MACE-MPA-0 (machine-learned potential) predicts that PtO [Fm-3m] has a total-energy difference E − E_P42/m of 722.8 meV per atom.